DFT results

* Cs2TiWN4 [I-4]: WC unit cell volume 316.0 Å³, number of atoms in the cell 16
* Sr5O3 [Cmcm]: DFT-r2SCAN unit cell volume 819.8 Å³, number of formula units Z 4